Sc2GeSe (R-3m)
functional: r2SCAN meta-GGA
average linear thermal expansion coefficient at 300 K: 11.8 10⁻⁶/K
linear thermal expansivity α averaged over the range 300–1000 K: 12.3 10⁻⁶/K
α_L (full QHA, 300 K): 12.5 10⁻⁶/K
electronic contribution to the thermal expansion coefficient: -0.1 10⁻⁶/K
thermodynamic Gruneisen parameter (300 K): 1.49
thermal pressure coefficient γ_V at 300 K: 2.8 MPa/K

HfFe4Al8 (I4/mmm), at 5 GPa
functional: PBEsol+DMFT
largest persistent d-electron local moment in the paramagnet: 0.846 μB
max. instantaneous d moment: 1.841 μB
ratio of the quasiparticle effective mass to the band mass: 2.329

high-temperature clinoenstatite (MgSiO3), oxygen monovacancy (V_O), frac. coords [0.12, 0.25, 0.16], Wyckoff symbol 8f
functional: HSE06 hybrid DFT
remark: further charges may be stable
(+2/0) defect level above the top of the valence band: 3.49 eV
(+2/0) defect level below the bottom of the conduction band: 3.09 eV

Sr3Ca3Pb8S14 (Pm)
functional: derived from a search for surface states (r2SCAN+rVV10)
remark: may differ on a face or cut of like energy
semilocal E_g(surface)/E_g(bulk): 97 %

PtNa2O3 (Fddd, #70)
functional: r2SCAN shifted to the HSE06 gap
refractive index n_a at 589 nm: 2.20
index of refraction for b-polarized light (589 nm): 2.29
RI at 589 nm (along c): 2.36

AlIr2MgLa2 (Ibam, #72)
functional: r2SCAN meta-GGA
DOS at the Fermi level (SOC included): 0.67 per eV per atom
binding energy per atom relative to free atoms (SOC included): 5.02 eV per atom

MnIr4 (C2/m, #12), pressurized to 8 GPa
functional: PBEsol+DMFT
largest persistent d-electron local moment in the paramagnet: 1.960 μB
max. instantaneous d moment: 2.721 μB
ratio of the quasiparticle effective mass to the band mass: 2.450

V2Ta3C5 (C2/m, #12), (100) surface plane, slab thickness = 13.3 Å
functional: r2SCAN+SOC
DOS near E_F (about ±0.2 eV): 0.339 states/eV per atom

CaPtTeO6 (P-31c)
functional: r2SCAN meta-GGA
minimum Te–O interatomic distance: 1.94 Å
minimum Pt–O interatomic distance: 2.01 Å
minimum Ca–O interatomic distance: 2.37 Å

Ga4Mn2Y (I4/mmm, #139)
functional: r2SCAN meta-GGA
average volume per atom: 16.6 Å^3/atom

WO3 (P-421m, #113), neutral tungsten monovacancy (V_W), in the tungsten-rich limit, using a cell of 32 atoms
functional: DFT-LDA
remark: doubtful: it includes the strain energy of another functional's geometry
formation energy: 13.78 eV

Cu2V3 (I4/mmm, #139)
functional: r2SCAN meta-GGA
logarithmic derivative of the magnetic moment with respect to volume: 4.05
inverse volume compressibility: 153 GPa